Simulation summary

Formula & Space group & Method & Remark & Maximum first-shell bond length around rubidium [Å] \\
\hline
orthorhombic Cu₂RbS₄V & Ama2, orthorhombic & HSE06 hybrid DFT & doubtful: a label or description may not fit the structure that was computed & 4.308 \\